Computed values

According to DFT (PBEsol), Mg$_{2}$Co$_{2}$Ga$_{3}$ (No. 12) has a conventional cell volume of 210.8 Å³ and a number of atoms in the cell of 14.
According to r²SCAN+rVV10, LiSbS$_{2}$ (No. 36) has a cell volume (Z = 4) of 353.9 Å³.
According to r2SCAN meta-GGA, MgZn2-type DyMg$_{2}$ has a unit cell volume of 308.3 Å³ and a number of atoms in the cell of 12.
At the HSE03 level, K$_{2}$SF$_{4}$Cl$_{2}$ (No. 87) shows a cell volume V of 398.2 Å³, a number of formula units Z of 2 and a volume per atom of 22.12 Å³.
According to r2SCAN meta-GGA, K$_{2}$SI$_{3}$Br$_{3}$ (No. 42) has a cell volume V of 1268 Å³, a number of formula units Z of 4 and a volume per atom of 35.23 Å³.
According to r2SCAN meta-GGA, UV2O6 (C2/m) has a unit cell volume (18 atoms) of 215.6 Å³.
According to optB88-vdW, Ga$_{3}$AlAs$_{2}$Bi$_{2}$ (No. 25) has a unit cell volume of 226.0 Å³ and a number of formula units Z of 1.
According to r2SCAN meta-GGA, Sr$_{3}$Mg$_{2}$Ag$_{2}$As$_{4}$ (No. 164) has a conventional cell volume of 275.8 Å³ and a number of formula units Z of 1.
At the r2SCAN meta-GGA level, Hf$_{4}$MnN$_{2}$ (No. 63) shows a conventional cell volume of 412.2 Å³ and a number of formula units Z of 4.
According to r2SCAN meta-GGA, K$_{2}$HgGeTe$_{4}$ (No. 121) has a cell volume V (Z = 2) of 543.7 Å³ and a volume per atom of 33.98 Å³.
At the PBE+D3 level, Mg$_{3}$P$_{2}$ (No. 224) shows a unit cell volume (10 atoms) of 210.7 Å³ and a volume per atom of 21.07 Å³.
At the revTPSS level, Sr$_{3}$S$_{2}$Se (No. 164) shows a unit-cell volume of 172.1 Å³ and a number of atoms in the cell of 6.